Q: What does Boltzmann transport at a constant relaxation time (r2SCAN's bands fitted to HSE06's, with spin-orbit coupling) give for Cu2Al2SeS3 in C2 (temperature: 900, bands: hse06, doping: 19)?
A: The Seebeck coefficient with 10¹⁹ holes per cm³ at 900 K from the bands alone is 572 μV/K, the conductivity mass with 10¹⁹ holes per cm³ at 900 K is 1.65 mₑ, the complexity factor with 10¹⁹ holes per cm³ at 900 K is 2.3, the peak power factor with holes at 900 K for 10 fs is 62.6 μW/(cm K²), the peak power factor with holes at 900 K for 10 fs along the best axis is 70.3 μW/(cm K²) and the ratio of the best axis's peak power factor with holes at 900 K to the worst axis's at that doping is 1.2.